Simulation summary

We ran PET-MAD-S 1.6 (machine-learned potential) on NaAgIn$_2$Se$_4$ in Ama2, no. 40 and found that its highest zone-centre vibration of the computed cell is 262.0 cm⁻¹ and its energy relative to the I-4 order is 66.26 meV/atom.
We ran rigid-ion Morse (force field) on Mg3ScAlSiO8 in Cm and found that its highest zone-centre vibration of the computed cell is 915.0 cm⁻¹.
When NaLi$_2$MoO$_4$ in P$\bar{4}$2$_1$m, no. 113 is calculated with CHGNet 0.3.0 (machine-learned potential), the highest zone-centre vibration of the computed cell is 828.7 cm⁻¹.
When CuS in P4$_2$/mmc, no. 131 is calculated with MACE-MPA-0 (machine-learned potential), the highest zone-centre vibration of the computed cell is 303.4 cm⁻¹.
We ran MACE-MPA-0 (machine-learned potential) on Ga$_4$SbAs$_3$ in Cm, no. 8 and found that its highest zone-centre vibration of the computed cell is 235.2 cm⁻¹ and its energy of mixing from GaAs and GaSb in the P63mc structure is 24.04 meV/atom.
When CoCu2Ni in C2/m is calculated with EAM (force field), the highest zone-centre vibration of the computed cell is 304.1 cm⁻¹ and the energy of mixing from CoNi3 and CoCu3 in the R-3m structure is 14.30 meV/atom.
We ran hybrid DFT (HSE06) on Sc$_2$CuAgSn$_2$S$_6$ in Cm, no. 8 and found that its highest zone-centre vibration of the computed cell is 355.5 cm⁻¹.